DFT results

Task: estimate the PBE+D3 result for A15 V3Si (Pm-3n).
Answer: spin moment of V 0.00 μB